DFT results

NbGe3 (No. 123) was studied in r²SCAN, where its net moment equals 0.00 μB/formula unit.